- Mo4Ni2C in Fd-3m: r2SCAN CIE 1976 lightness 82, CIELAB a* 1, b* (CIELAB color) 2, CIELAB chroma C* 3
- tetragonal scandium cobalt aluminum silicide (Sc2CoAl4Si2) in No. 139: r2SCAN CIE 1976 lightness 74, CIELAB a* 0.00, b* (CIELAB color) 1, CIELAB chroma C* 1
- tetragonal intermetallic SrRhPtGa2 in No. 119: r2SCAN CIE 1976 lightness 81, CIELAB a* -2, b* (CIELAB color) 9, CIELAB chroma C* 9
- cubic intermetallic NbFe2Ru in No. 216: r2SCAN CIE 1976 lightness 80, CIELAB a* -1, b* (CIELAB color) -1, CIELAB chroma C* 2
- tetragonal intermetallic Y2PdCu in No. 123: r2SCAN CIE 1976 lightness 72, CIELAB a* 4, b* (CIELAB color) 13, CIELAB chroma C* 14
- Y6BiP2Te3 in C2/m: r2SCAN+rVV10 CIE 1976 lightness 60, CIELAB a* 3, b* (CIELAB color) -3, CIELAB chroma C* 5
- orthorhombic Ag5BS4 in No. 59: r2SCAN CIE 1976 lightness 62, CIELAB a* -3, b* (CIELAB color) -2, CIELAB chroma C* 3
- monoclinic yttrium scandium selenide (Y5ScSe6) in No. 12: r2SCAN CIE 1976 lightness 80, CIELAB a* 0.00, b* (CIELAB color) 47, CIELAB chroma C* 47
- cubic intermetallic Ca4Rh7Sn6 in No. 229: r2SCAN CIE 1976 lightness 80, CIELAB a* -2, b* (CIELAB color) 3, CIELAB chroma C* 3
- rhombohedral intermetallic Ba2NiRhZn6 in No. 166: r2SCAN CIE 1976 lightness 74, CIELAB a* 2, b* (CIELAB color) 4, CIELAB chroma C* 4
- monoclinic yttrium scandium silicide (Y2Sc3Si4) in No. 14: r2SCAN CIE 1976 lightness 74, CIELAB a* 0.00, b* (CIELAB color) 4, CIELAB chroma C* 4
- orthorhombic intermetallic Ba8Au2In3 in No. 65: r2SCAN CIE 1976 lightness 77, CIELAB a* -1, b* (CIELAB color) 4, CIELAB chroma C* 4
- monoclinic intermetallic Ca3In2Ga4 in No. 12: r2SCAN CIE 1976 lightness 81, CIELAB a* 0.00, b* (CIELAB color) 0.00, CIELAB chroma C* 0.00
- Hf2Zn2In in P4/mbm: r2SCAN CIE 1976 lightness 77, CIELAB a* 2, b* (CIELAB color) 2, CIELAB chroma C* 3
- FeCo2 in P-3m1: r2SCAN CIE 1976 lightness 77, CIELAB a* 3, b* (CIELAB color) 2, CIELAB chroma C* 4
- Y4Ni4Al in C2/m: r2SCAN CIE 1976 lightness 80, CIELAB a* 0.00, b* (CIELAB color) 2, CIELAB chroma C* 2